According to r2SCAN with spin–orbit coupling, free holes in yttrium silver fluoride (YAgF₄) (P4/mmm) (remark: The holes are so heavy that they may hop rather than move in bands, which the calculation assumes) has a Seebeck coefficient at 300 K (doping 1e+18 per cm³) of 861 μV/K, a Seebeck coefficient at 300 K (doping 1e+19 per cm³) of 663 μV/K, a Seebeck coefficient at 300 K (doping 1e+20 per cm³) of 464 μV/K and a Seebeck coefficient at 300 K (doping 1e+21 per cm³) of 263 μV/K.
According to DFT-PBEsol, Au3NbTe4 (P-43m) (-3% biaxial strain in the (110) plane, other dimensions held) has a lowest optical phonon at the zone centre (negative if imaginary) of 33.82 cm⁻¹.
At the DFT (r2SCAN) level, yttrium tantalum platinum silicide (Y₂TaPt₄Si₃) (P-4m2) shows a formation energy of -1.08 eV/atom.
At the DFT (r2SCAN) level, cesium cobalt selenide (CsCo₂Se₂) (I4/mmm) shows an elastic constant (C11) of 85.6 GPa, an elastic constant (C12) of 20.5 GPa, an elastic constant (C13) of 21.2 GPa, an elastic constant (C33) of 62.5 GPa, an elastic constant (C44) of 25.6 GPa and an elastic constant (C66) of 25.7 GPa.
At the DFT (r2SCAN) level, Cu₂TeS (Pca2₁) shows a formation energy of -0.07 eV/atom.
At the DFT-PBEsol level, the Ir-Co-Ru compound Ir₁₂Co₂Ru (I4/m) shows a calculated band gap of 0.00 eV.
At the DFT (r2SCAN) level, potassium aluminum fluoride (K₂AlF₅) (P4/mmm) shows a quadrupole coupling size (Al) of 9.23 MHz and a highest NQR line (Al) of 2.77 MHz.
According to r2SCAN+U and HSE06, lithium lanthanum nickel oxide (LiLa₄NiO₈) (Cmmm) has a strongest infrared line of 266 cm-1, a strongest infrared line's intensity of 2591 km/mol, a total infrared intensity of 11565 km/mol and a highest polar longitudinal frequency of 725 cm-1.
According to hybrid DFT (HSE06), barium palladium bismuth antimonide (BaPd₂BiSb) (P2₁/m) has a calculated band gap with spin-orbit coupling of 0.00 eV.
At the r2SCAN with spin–orbit coupling level, mobile electrons in La₆BO₆N₃ (Cmcm) shows a highest power factor over relaxation time (300 K) of 4.3 ×10¹⁰ W/(m K² s), a highest power factor over relaxation time (600 K) of 9.2 ×10¹⁰ W/(m K² s) and a highest power factor over relaxation time (900 K) of 14 ×10¹⁰ W/(m K² s).
According to DFT (r2SCAN), the Y-Au-Zn compound Y₂Au₅Zn₃ (Cmc2₁) has a mean Bader basin volume (Y) of 15.0 Å³, a mean Bader basin volume (Au) of 23.9 Å³ and a mean Bader basin volume (Zn) of 13.6 Å³.
According to hybrid DFT (HSE06), Pb₆S₂Te₃Se (C2) has a calculated band gap of 0.91 eV.
According to PBEsol+DMFT, a titanium atom occupying a vanadium lattice site (Ti_{V}) in V-Pd-In compound VPd₆In (P4/mmm) (site fraction 1/4) has a largest lasting moment of a d shell in the paramagnet of 1.150 μB and a largest instantaneous moment of a d shell of 2.198 μB.
According to DD-r2SCANH, BaAl₂S₂Se₂ (Cccm) has a calculated band gap of 5.01 eV.
At the DFT (r2SCAN) level, manganese iron silicide (MnFeSi₂) (Fm-3m) shows a shear modulus of 135 GPa, a Young's modulus of 345 GPa, a Poisson ratio of 0.28, a density of 6.70 g/cm³, a hydrostatic bulk modulus of 262 GPa and a universal anisotropy index of 0.00.
At the DFT (r2SCAN) level, the Ba-Au-Al compound BaAu₃Al₂ (Cmcm) shows a wavelength (dip in reflectance) of 470 nm and a reflectance (dip in reflectance) of 48 %.
According to r2SCAN+U, CrNbVO6 (P42nm) (remark: has imaginary modes; without LO-TO splitting) has a highest zone-center phonon of 819 cm-1.
According to r2SCAN with HSE06 band edges, a magnesium atom occupying a gallium lattice site (MgGa) in barium gallium fluoride (BaGaF₅) (P2₁2₁2₁) (in the growth environment that most promotes this defect) (remark: further charges may be stable) has a formation energy with Fermi level at valence band top (charge -1) of 3.29 eV.
According to SevenNet-0+D3(BJ) (machine-learned potential), Be₃HgS₃Se (P3m1) has a shear modulus (Hill average) of 29.29 GPa, a Young's modulus (Hill average) of 76.76 GPa, an elastic constant C11 of 101.1 GPa, an elastic constant C12 of 42.47 GPa, an elastic constant C13 of 42.72 GPa and an elastic constant C33 of 161.8 GPa.
At the DFT (LDA) level, Zn₄SeTe₃ (R3m) shows a lowest optical phonon at the zone centre (negative if imaginary) of 35.83 cm⁻¹.
According to hybrid DFT (HSE06), silver palladium indium oxide (AgPdInO₄) (Imma) has a calculated least direct gap of 1.54 eV and a calculated band gap with spin-orbit coupling of 1.34 eV.
According to DFT (r2SCAN), strontium copper nitride (SrCuN) (C2/c) has an elastic constant (C46) of -2.3 GPa.
According to r2SCAN+rVV10, the Ba-Ni-Ir compound Ba₂Ni₂Ir (R-3m) has a mean interband ε2 from 800 to 2500 nm of 22.
At the optPBE-vdW level, tungsten titanium molybdenum telluride (WTiMo₂Te₈) (Imm2) (uniaxial strain ε = -1.2% along [010]) shows a calculated band gap of 0.00 eV.
According to DFT (r2SCAN), the Nb-Ni-Cu-Zn compound NbNiCuZn (P4mm) has a unscreened plasma energy of free electrons of 5.94 eV, a least unscreened plasma energy over polarisations of 4.74 eV, a lowest plasmon of 14.29 eV, a plasmonic quality −ε1/ε2 at 633 nm of 0.53, a sunlight absorbed by an opaque piece of 35 % and a daylight through a 10 nm film of 34 %.
At the DFT (r2SCAN) level, uranium palladium germanide (UPdGe) (Pnma) shows a mean Bader basin volume (U) of 21.1 Å³, a mean Bader basin volume (Pd) of 20.0 Å³ and a mean Bader basin volume (Ge) of 19.4 Å³.
According to r2SCAN with spin–orbit coupling, hafnium palladium silicide (HfPdSi) (Pnma) (remark: The undoped crystal's own electrons and holes change the coefficient by 10 μV/K or more up to 10²⁰ per cm³ at 300 K, up to 10²¹ at 600 K and up to 10²¹ at 900 K, and the second set's often at heavier doping and lower temperature too. Those values, of which some even have their sign reversed, hang on the overlap, and on giving electrons and holes the same relaxation time. HSE06 gives these bands no gap) has a undoped conductivity over relaxation time (c, 300 K) of 12 ×10¹⁸ per Ω m s, a undoped conductivity over relaxation time (c, 600 K) of 19 ×10¹⁸ per Ω m s and a undoped conductivity over relaxation time (c, 900 K) of 27 ×10¹⁸ per Ω m s.
At the DFT (r2SCAN) level, gallium ruthenium oxide (GaRuO₄) (P2₁/c) (temp. 300 K) shows a frequency below which heat is carried in 100 nm grains (50%) of 122 cm-1 and a frequency below which heat is carried in 100 nm grains (90%) of 261 cm-1.
At the r2SCAN+U level, titanium vanadium oxide (Ti₃VO₈) (C222) shows an electron effective mass of 5.90 m_e.
At the DFT (r2SCAN) level, the Ba-Sr-Pt compound Ba₅SrPt₃ (P2/m) shows a mean Bader basin volume (Ba) of 39.7 Å³, a mean Bader basin volume (Sr) of 36.3 Å³ and a mean Bader basin volume (Pt) of 49.5 Å³.
According to DFT (r2SCAN), CaAg4ZnGa2 (R-3m) has a mean Bader basin volume (Ca) of 14.4 Å³, a mean Bader basin volume (Ag) of 21.4 Å³, a mean Bader basin volume (Zn) of 13.2 Å³ and a mean Bader basin volume (Ga) of 19.4 Å³.
At the DFT (r2SCAN) level, a silicon atom occupying a chromium lattice site (SiCr) in L12 CrPt₃ (Pm-3m) (site fraction 1/8) shows a lattice constant a of 3.894 Å, a mean distance from the doped site to its 12 nearest neighbours of 2.736 Å and a change in volume per atom of -0.007 %.